Crystal & Symmetry & Theory & Result \\
\hline
LaCuSnS₃ & P2₁/m, monoclinic & DFT (r2SCAN) & formation energy relative to the convex hull 130 meV atom⁻¹; atomization energy per atom 4.50 eV per atom; crystal density 4.82 g/cm³; formation energy with SOC -1.168 eV per atom \\
Ag₃AmF₇ & Cm, monoclinic & DFT (r2SCAN) & formation energy relative to the convex hull 20 meV atom⁻¹; atomization energy per atom 3.79 eV per atom; crystal density 6.55 g/cm³; formation energy with SOC -2.270 eV per atom \\
C6H5NS4 & P21/c & r2SCAN+rVV10 & formation energy relative to the convex hull 276 meV atom⁻¹; atomization energy per atom 4.57 eV per atom; crystal density 1.72 g/cm³ \\
C₁₄H₁₈N₄O₂ & P1̄, triclinic & r2SCAN+rVV10 & formation energy relative to the convex hull 167 meV atom⁻¹; atomization energy per atom 4.78 eV per atom; crystal density 1.35 g/cm³ \\